Simulation summary

compound & space group & method & result \\
\hline
tetragonal AlInN$_{2}$ & P$\bar{4}$m2 & PBE+D3(BJ) & unit cell volume 51.77 Å³; number of formula units Z 1; volume per atom 12.94 Å³ \\
tetragonal AlNaKRbH$_{2}$F$_{4}$ & P4$_{2}$/mmc & r²SCAN & unit cell volume (Z = 2) 273.2 Å³ \\
Ag4CaBi2 & R-3m & PBEsol & unit cell volume (hexagonal axes) 469.2 Å³; number of formula units Z 3; volume per atom 22.34 Å³ \\
rhombohedral RuNi & R$\bar{3}$m & r²SCAN & unit cell volume (hexagonal axes, Z = 3) 73.02 Å³; volume per atom 12.17 Å³ \\
tetragonal Zn$_{2}$Ni$_{3}$Mo & P4/mmm & AM05 & unit cell volume (6 atoms) 71.11 Å³ \\
orthorhombic GaCa$_{3}$As$_{3}$ & Pnma & r²SCAN & unit cell volume 687.4 Å³; number of atoms in the cell 28 \\
Eu3BN2Br3 & R-3m & r²SCAN & unit cell volume (hexagonal axes) 724.7 Å³; number of formula units Z 3; volume per atom 26.84 Å³ \\
tetragonal ZnBa$_{2}$Te$_{2}$F$_{2}$ & P$\bar{4}$m2 & SevenNet-0 (machine-learned potential) & unit cell volume 192.8 Å³; number of formula units Z 1 \\